With rev-vdW-DF2, we obtain for Mg2Al2S3Te2 (space group P-3m1) a cell volume of 216.5 Å³ and a number of atoms in the cell of 9.
With LDA, we obtain for Hf3Zr5N8 (space group P-6m2) a unit cell volume of 182.8 Å³ and a number of atoms in the cell of 16.
With r²SCAN, we obtain for AuCuSc2Te4 (space group I-42m) a conventional cell volume (Z = 2) of 506.7 Å³ and a volume per atom of 31.67 Å³.
With r²SCAN, we obtain for Ca3ZnAl3Cd2 (space group P-62m) a conventional cell volume (9 atoms) of 206.3 Å³.